DFT results

ordered GeSe0.75S0.25 (space group Pmn21, No. 31) | DFT-r2SCAN | Psp 54.5 μC/cm² | upper bound on the polarization switching barrier 16.8 meV atom⁻¹ | upper bound to the double-well depth of the polar distortion 16.8 meV atom⁻¹ | upper bound on the theoretical polarization switching field 3.6 MV/cm | excess energy of the non-polar reference phase over the polar crystal 16.8 meV atom⁻¹
CoGa2TiO6 (space group R3, No. 146) | r2SCAN+U | Psp 114 μC/cm² | upper bound on the polarization switching barrier 121 meV atom⁻¹